Computed values

| compound | space group | functional | result |
|---|---|---|---|
| OsOF₃ | Cmcm, orthorhombic | r²SCAN+rVV10 | m*e (∥ layers) 0.42 mₑ; electron effective mass for density of states calculations 3.4 mₑ; Nc at 300 K 1.6e+20 per cm³; energy offset of the next same-spin conduction band 0.00 eV; effective hole mass 0.98 mₑ; in-plane mh* 0.65 mₑ |
| C₁₂H₁₂ClCuN₄O₄S₄ | P1̄, triclinic | r²SCAN+rVV10 | m*e (∥ layers) 8.2 mₑ; electron effective mass for density of states calculations 6.3 mₑ; Nc at 300 K 3.9e+20 per cm³; gap to the next-higher conduction band 0.00 eV; effective hole mass 8.1 mₑ; in-plane mh* 5.4 mₑ |
| InSe₃ | P1, triclinic | r²SCAN+rVV10 | m*e (∥ layers) 0.49 mₑ; electron effective mass for density of states calculations 1.0 mₑ; Nc at 300 K 2.7e+19 per cm³; gap to the next-higher conduction band 0.60 eV; effective hole mass 1.8 mₑ; in-plane mh* 1.4 mₑ |
| Bi₂CuF₁₂ | P1̄, triclinic | r²SCAN+rVV10 | m*e (∥ layers) 2.4 mₑ; electron effective mass for density of states calculations 3.8 mₑ; Nc at 300 K 1.9e+20 per cm³; energy offset of the next same-spin conduction band 0.62 eV; exchange splitting between the conduction band minima of the two spin channels 0.10 eV; effective hole mass 5.5 mₑ |
| ZnSeBr | P2/m, monoclinic | r²SCAN+rVV10 | m*e (∥ layers) 0.57 mₑ; electron effective mass for density of states calculations 0.81 mₑ; Nc at 300 K 1.8e+19 per cm³; gap to the next-higher conduction band 1.10 eV; effective hole mass 0.63 mₑ; in-plane mh* 0.47 mₑ |
| CsRb(NH₂)₂ | Pm, monoclinic | r²SCAN+rVV10 | m*e (∥ layers) 0.41 mₑ; electron effective mass for density of states calculations 0.40 mₑ; Nc at 300 K 6.5e+18 per cm³; gap to the next-higher conduction band 0.96 eV; effective hole mass 2.5 mₑ; in-plane mh* 1.7 mₑ |
| TlGeSbO₄ | P2₁/m, monoclinic | r²SCAN+rVV10 | m*e (∥ layers) 0.76 mₑ; electron effective mass for density of states calculations 2.4 mₑ; Nc at 300 K 9.1e+19 per cm³; gap to the next-higher conduction band 0.25 eV; effective hole mass 1.7 mₑ; in-plane mh* 1.5 mₑ |
| Zn(AsF₆)₂ | P1̄, triclinic | r²SCAN+rVV10 | m*e (∥ layers) 0.69 mₑ; electron effective mass for density of states calculations 0.76 mₑ; Nc at 300 K 1.7e+19 per cm³; gap to the next-higher conduction band 1.30 eV; effective hole mass 8.5 mₑ; in-plane mh* 8.9 mₑ |